InV3O9 (space group C2/c) by r²SCAN+U => cell volume (Z = 4) 870.5 Å³, volume per atom 16.74 Å³
SrAg2ZrTe4 (space group Cmm2, No. 35) by AM05 => cell volume 494.9 Å³, number of atoms in the cell 16